MVS gives YTaN2O [Ima2] a harmonic mean of the directional hole effective masses of 1.479 m0.

HISS predicts that BiSc3As4O16 [No. 3] has a harmonic mean of the directional hole effective masses of 1.159 m0 and an alloy formation enthalpy from the Pbcn parent compounds BiAsO4 and ScAsO4 of 17.84 meV per atom.

r2SCAN+D3(BJ) gives C3H3N7O3 [No. 2] (-1.6% biaxial strain in the (100) plane) a harmonic mean of the directional hole effective masses of 3.635 m0, an E_strain of 0.530 meV per atom and an average in-plane stress (σ_xx + σ_yy)/2 (tensile > 0) of -0.521 GPa.

r2SCAN gives BiLi9Sb2 [No. 71] (+0.75% biaxial strain in the (001) plane) a harmonic mean of the directional hole effective masses of 0.283 m0, an E_strain of 0.551 meV per atom and an average in-plane stress (σ_xx + σ_yy)/2 (tensile > 0) of 0.645 GPa.

PBEsol gives CsLaTe2 [P63/mmc] a harmonic mean of the directional hole effective masses of 0.630 m0, a Voigt–Reuss–Hill shear modulus of 14.07 GPa, an isotropic Young's modulus in the Voigt–Reuss–Hill (VRH) scheme of 35.88 GPa, an elastic constant C11 of 42.11 GPa and an elastic constant C12 of 18.24 GPa.

r2SCAN+D3(BJ) gives N [No. 194] (+1% biaxial strain in the (0001) plane) (remark: doubtful) a harmonic mean of the directional hole effective masses of 3.030 m0.

PBEsol gives Bi4CsTe6 [No. 12] a harmonic mean of the directional hole effective masses of 0.111 m0.

rVV10 gives C13H6S12 [No. 2] a harmonic mean of the directional hole effective masses of 1.158 m0.